First-principles data

tetragonal Mn2Co4SiAs (101) (space group #141)
functional: DFT-r2SCAN
surface energy: 2.0 J/m2

BaLaAgSeS2 (space group Cmcm), electrons
functional: r²SCAN+SOC
Seebeck coefficient at 600 K (doping 1e+18 per cm³): -584 μV/K
Seebeck coefficient at 600 K (doping 1e+19 per cm³): -386 μV/K
Seebeck coefficient at 600 K (doping 1e+20 per cm³): -196 μV/K
Seebeck coefficient at 600 K (doping 1e+21 per cm³): -56 μV/K

P63/mmc Tc(0001) on P63/mmc Nb4AlC3(0001)
functional: r²SCAN+rVV10
work of separation: 4.95 J/m²
shortest distance across: 2.63 Å
contact potential: 0.19 eV

rhombohedral CuTeAsSe (space group #160)
functional: mBEEF
volume: 26 Å³/atom

tetragonal Hf4NbZn3 (space group #123)
functional: DFT-r2SCAN
calculated band gap with spin-orbit coupling: 0.00 eV

AlMoO(PO4)2 (space group P4/ncc), at 300 K
functional: r²SCAN+U
lattice thermal conductivity within one 100 nm grain (a): 1.5 W/(m K)
lattice thermal conductivity within one 100 nm grain (b): 1.5 W/(m K)
lattice thermal conductivity within one 100 nm grain (c): 1.6 W/(m K)

Sn(100) on BaF2(110) (fluorite structure)
functional: r²SCAN+rVV10 with HSE06 band edges
electron barrier: 3.46 eV

monoclinic MgGaAl3 (space group #11)
functional: DFT-r2SCAN
mean Bader charge (Mg): 1.55 e
mean Bader charge (Ga): -1.69 e
mean Bader charge (Al): 0.05 e

orthorhombic Hg4AsI5 (space group #64)
functional: r²SCAN+SOC
r2SCAN gap with the coupling: 1.21 eV

tetragonal VMoNi (space group #129)
functional: DFT-r2SCAN
shear modulus: 98.0 GPa
Young's modulus: 258 GPa
Poisson ratio: 0.32
density: 8.68 g/cm³
hydrostatic bulk modulus: 237 GPa
universal anisotropy index: 0.11

Li2SO4·H2O (space group P21)
functional: DFT-r2SCAN
mean Bader charge (Li): 0.91 e
mean Bader charge (H): 0.63 e
mean Bader charge (S): 4.10 e
mean Bader charge (O): -1.44 e

amorphous Al65Si19La16 oxide
functional: r²SCAN+rVV10
remark: a learned potential made the glass; this method failed its lab check; its conductivities tend to be low
Allen-Feldman thermal conductivity (100 K): 0.429 W/(m K)
Allen-Feldman thermal conductivity (150 K): 0.644 W/(m K)
Allen-Feldman thermal conductivity (200 K): 0.805 W/(m K)
Allen-Feldman thermal conductivity (250 K): 0.923 W/(m K)
Allen-Feldman thermal conductivity (400 K): 1.12 W/(m K)
Allen-Feldman thermal conductivity (500 K): 1.19 W/(m K)

HfZrO4 (space group Pc), Ga on Hf's site next to Mg on Hf's site, an ordered alloy
functional: DFT-HSE06
binding energy (positive if they attract) (Fermi level at mid-gap): -0.19 eV

rhombohedral Nb2Fe3Co (space group #166)
functional: MACE-MPA-0 (machine-learned potential)
bulk modulus: 170 GPa

monoclinic C12H24MnN6O2S4 (space group #14)
functional: LDA+U
largest spin moment on one atom: 4.475 μB

tetragonal silver zinc phosphate (space group #82), (001) plane strained biaxially by +1.6%, remaining dimensions unchanged
functional: DFT-PBEsol
lowest optical phonon at the zone centre (negative if imaginary): 61.80 cm⁻¹
mean electronic relative permittivity: 3.132
long-wavelength refractive index (mean over directions): 1.770
birefringence (extraordinary less ordinary index): -0.015

Cs2PbCl2At2 (space group I4/mmm)
functional: mBEEF
calculated band gap: 2.7 eV

monoclinic Co5Al6 (space group #12), Ni incorporated on the Co sublattice (Ni_{Co}) (14-fold site), sublattice concentration 1/15
functional: DFT-HSE06
substitution energy: -0.4 eV

monoclinic C10H9N3O2 (space group #4)
functional: r²SCAN+rVV10
mean Bader charge (C): 0.40 e
mean Bader charge (H): 0.16 e
mean Bader charge (O): -1.25 e
mean Bader charge (N): -0.98 e

monoclinic Zn3Al24O40 (space group #8)
functional: DFT-r2SCAN
magnetisation: 0.037 T
spin polarisation at Fermi level: -66 %

monoclinic RbK2CrF6 (space group #14)
functional: r²SCAN+U
electron mass (along b): 11 m_e
electron mass (along a): 15 m_e

Cu3Sn (space group P63/mmc)
functional: DFT-r2SCAN
unscreened plasma energy of free electrons: 7.35 eV
lowest plasmon: 14.66 eV
plasmonic quality −ε1/ε2 at 633 nm: 0.09
sunlight absorbed by an opaque piece: 30 %
daylight through a 10 nm film: 19 %
width of hyperbolic range: 0.00 eV

monoclinic NaAu2F7 (space group #15)
functional: DFT-HSE06
calculated least direct gap: 4.31 eV
calculated band gap with spin-orbit coupling: 4.10 eV
calculated least direct gap with spin-orbit coupling: 4.15 eV

Pnma ScAlO3(001) covered by Pm-3m LaZn(110)
functional: r²SCAN+rVV10
shortest distance across: 2.33 Å
interface dipole: -0.19 eV